orpiment (As2S3) (P21/c)
functional: r2SCAN+D3(BJ)-ATM
volume of the conventional unit cell: 478.6 Å³
number of formula units Z: 4

tetragonal Ni₁₁Ta₃Se₂ (I4/mmm)
functional: r2SCAN+rVV10
unit cell volume (Z = 2): 425.0 Å³

tetragonal PaInBa₂O₆ (I4/m)
functional: r2SCANh
unit-cell volume (Z = 2): 317.6 Å³
volume per atom: 15.88 Å³

orthorhombic InScSe₃ (Cmc2₁)
functional: PET-MAD-S 1.6+D3(BJ) (machine-learned potential)
unit cell volume: 508.4 Å³
number of atoms in the cell: 20
volume per atom: 25.42 Å³

α-quartz germanium(IV) oxide (P3₂21)
functional: DFT-LDA
volume of the unit cell (9 atoms): 115.5 Å³

rhombohedral ordered InP₀.₇₅As₀.₂₅ (R3m)
functional: DFT (PBEsol)
volume of the unit cell (hexagonal axes): 626.0 Å³
number of atoms in the cell: 24

Al2GaP2As (P3m1)
functional: DFT (PBE)
cell volume V (Z = 1): 130.5 Å³

monoclinic ZnSr₂BaTe₄ (P2/m)
functional: DFT (r2SCAN)
unit cell volume: 294.2 Å³
number of atoms in the cell: 8

monoclinic Pt₄SrSb₆ (C2/c)
functional: PET-OMat-S (machine-learned potential)
unit cell volume: 1110 Å³
number of atoms in the cell: 44

tetragonal bismuth(III) oxychloride (P4/nmm)
functional: PBE+D3(BJ)
unit cell volume (Z = 2): 111.9 Å³
volume per atom: 18.65 Å³

orthorhombic AlIn₅As₆ (Pmm2)
functional: DFT (PBEsol)
cell volume V (Z = 1): 326.6 Å³

CH3F (P21/c)
functional: HSE06+D3
unit-cell volume (20 atoms): 182.5 Å³

tetragonal HgCs₂O₂ (I4/mmm)
functional: r2SCAN+rVV10
cell volume: 274.0 Å³
number of atoms in the cell: 10

Pt4Be3 (I41/amd)
functional: DFT (r2SCAN)
cell volume (28 atoms): 343.3 Å³

PtFeCo3Ni3 (P4mm)
functional: DFT (PBE)
unit cell volume: 93.74 Å³
number of formula units Z: 1

MoIr2 (P6/mmm)
functional: DFT (r2SCAN)
volume of the conventional unit cell: 44.73 Å³
number of formula units Z: 1

orthorhombic IrLaSe₃ (Pnma)
functional: r2SCAN+rVV10
cell volume V: 442.6 Å³
number of formula units Z: 4
volume per atom: 22.13 Å³

TiSe2O6 (P21/c)
functional: DFT (PBEsol)
cell volume V (Z = 2): 253.1 Å³

tetragonal InPu₂Ge (P4/mmm)
functional: hybrid DFT (HSE06)
remark: not the ground state; doubtful: it relaxed to a cell whose proportions differ from the given one's by over 8%
conventional cell volume (Z = 1): 99.89 Å³

GaAl3N4 (P-43m)
functional: revTPSS
unit cell volume: 86.12 Å³
number of atoms in the cell: 8

Ga2AlP2As (P3m1)
functional: MACE-MPA-0 (machine-learned potential)
volume of the conventional unit cell: 130.2 Å³
number of formula units Z: 1
volume per atom: 21.71 Å³

MnPt3 (Cmmm)
functional: DFT (r2SCAN)
cell volume V (Z = 2): 120.4 Å³

rhombohedral Pt₄Ru (R-3m)
functional: DFT (r2SCAN)
unit-cell volume (hexagonal axes): 448.5 Å³
number of atoms in the cell: 30
volume per atom: 14.95 Å³

Ho5O5Br3Cl2 (C2/m)
functional: r2SCAN+rVV10
conventional cell volume: 1192 Å³
number of atoms in the cell: 60